Computed values

When TmKSe2 (R-3m, #166) is calculated with r2SCAN+rVV10 (remark: 4f levels left out), the energy above the ground-state hull is 0.0 meV/atom and the density ρ is 5.50 g cm⁻³.
When C18H15Cl2N3O2 (P-1, #2) is calculated with r2SCAN+rVV10, the energy above the ground-state hull is 342 meV/atom, the cohesive energy of the solid is 4.98 eV atom⁻¹ and the density ρ is 1.50 g cm⁻³.
When CsNa2Bi (Pmmn) is calculated with r2SCAN+rVV10, the energy above the ground-state hull is 3 meV/atom, the cohesive energy of the solid is 1.91 eV atom⁻¹, the density ρ is 4.04 g cm⁻³ and the DFT+SOC formation energy is -0.502 eV atom⁻¹.
When C8H16HgN6S2 (C2/c) is calculated with r2SCAN+rVV10, the energy above the ground-state hull is 192 meV/atom, the cohesive energy of the solid is 4.15 eV atom⁻¹, the density ρ is 2.11 g cm⁻³ and the DFT+SOC formation energy is -0.073 eV atom⁻¹.
When Ga2S3 (P6122, #178) is calculated with r2SCAN meta-GGA, the energy above the ground-state hull is 29 meV/atom, the cohesive energy of the solid is 3.69 eV atom⁻¹ and the density ρ is 3.56 g cm⁻³. Experimentally, Ga2S3 (Cc) has a cohesive energy of 3.92 eV per atom (heats of formation). Experimentally, Ga2S3 (hexagonal) has a density of 3.7 g/cm³.
We ran r2SCAN+rVV10 on C9H13NOS2 (P21/m, #11) and found that its energy above the ground-state hull is 122 meV/atom, its cohesive energy of the solid is 4.54 eV atom⁻¹ and its density ρ is 1.48 g cm⁻³.
When H2Se (Pbcm, #57) is calculated with r2SCAN+rVV10, the energy above the ground-state hull is 0.0 meV/atom, the cohesive energy of the solid is 2.47 eV atom⁻¹ and the density ρ is 2.77 g cm⁻³. Experiment gives H2Se (phase not stated) a density of 2.456 g/cm³ (103 K).
When AmFe4Gd3O12 (Pm, #6) is calculated with r2SCAN+U, the energy above the ground-state hull is 7 meV/atom, the density ρ is 8.08 g cm⁻³ and the DFT+SOC formation energy is -2.752 eV atom⁻¹.